Computed values

r²SCAN+rVV10 gives C16H6O8Pb2 in C2/m a shear modulus of 13.8 GPa, a Young's modulus of 36.5 GPa, a Poisson ratio of 0.32, a density of 3.54 g/cm³, a hydrostatic bulk modulus of 30.7 GPa and a universal anisotropy index of 7.5.